1. Si2As2O7 (No. 43): r²SCAN density 2.94 g/cc, cohesion energy 5.36 eV/atom